Calculated properties

We ran r2SCAN meta-GGA on PbUO4 in Pbcm, orthorhombic and found that its vibrational entropy (50 K) is 25.2 J/(mol K), its vibrational entropy (100 K) is 62.4 J/(mol K), its vibrational entropy (200 K) is 125.4 J/(mol K), its vibrational entropy (298 K) is 172.2 J/(mol K), its vibrational entropy (600 K) is 267.0 J/(mol K) and its vibrational entropy (1000 K) is 341.4 J/(mol K).
When YVF5 in C2/c, monoclinic is calculated with r2SCAN+U, the isochoric heat capacity (50 K) is 31.5 J/(mol K), the isochoric heat capacity (100 K) is 77.0 J/(mol K), the isochoric heat capacity (200 K) is 128.1 J/(mol K), the isochoric heat capacity (298 K) is 149.1 J/(mol K), the isochoric heat capacity (600 K) is 167.3 J/(mol K) and the isochoric heat capacity (1000 K) is 172.2 J/(mol K).
When V3W5 in Im-3m, cubic is calculated with PBEsol+DMFT, the electronic heat capacity coefficient γ is 10.480 mJ/(mol K²).
We ran r2SCAN+rVV10 on La8As3NSe4 in R-3m, rhombohedral and found that its energy above hull is 60 meV/atom, its cohesive energy is 5.67 eV/atom, its states at Fermi level is 0.37 per eV per atom, its unenhanced Sommerfeld coefficient is 13.9 mJ/(mol K²) and its density is 6.31 g/cm³.